Calculated properties

formula, space group, functional, dip position in the reflection spectrum [nm], reflectance at the dip minimum [%]
CaLa3Pd8, R3m, r2SCAN, 520, 48
Ba2CuTe2F2, P-4m2, r2SCAN+rVV10, 510, 11